Computed values

| Compound | Space group | Theory | Result |
|---|---|---|---|
| tetragonal Ti2ZrHfN4 | I4/mmm | SevenNet-l3i5 (machine-learned potential) | volume of the conventional unit cell 174.8 Å³; number of formula units Z 2; volume per atom 10.93 Å³ |
| NaCl-type yttrium monosulfide | - | PW91 | volume of the conventional unit cell 169.2 Å³; number of atoms in the cell 8 |
| orthorhombic lithium magnesium nitride | - | DFT (r2SCAN) | volume of the conventional unit cell 123.7 Å³; number of formula units Z 4; volume per atom 10.31 Å³ |
| tetragonal Ge5SnN8 | I-4 | PET-MAD-S 1.6 (machine-learned potential) | volume of the conventional unit cell 332.6 Å³; number of formula units Z 2 |